Experimental results

## Co
Measured results
Sommerfeld coefficient: 4.9 mJ/(mol K²)

## Li
Measured results
Sommerfeld coefficient: 1.8 mJ/(mol K²)

## Co3B
Measured results
Sommerfeld coefficient: 21 mJ/(mol K²)

## Ti2Rh
Measured results
Sommerfeld coefficient: 4.7 mJ/(mol K²)

## YNi4Al (polycrystal)
Measured results
Sommerfeld coefficient: 12 mJ/(mol K²)

## CeAl3
Measured results
Sommerfeld coefficient: 1200 mJ/(mol K²)

## W (bcc)
Measured results
Sommerfeld coefficient: 0.9 mJ/(mol K²)

## Yb
Measured results
Sommerfeld coefficient: 2.9 mJ/(mol K²)

## Rh0.95Ru0.05
Measured results
Sommerfeld coefficient: 4.9 mJ/(mol K²)

## La (β)
Measured results
Sommerfeld coefficient: 12 mJ/(mol K²)

## USb2 (powder)
Measured results
Sommerfeld coefficient: 12 mJ/(mol K²)

## CeCu2Si2 (I4/mmm, ThCr2Si2 type)
Measured results
Sommerfeld coefficient: 1000 mJ/(mol K²)

## TiH1.85
Measured results
Sommerfeld coefficient: 5.4 mJ/(mol K²)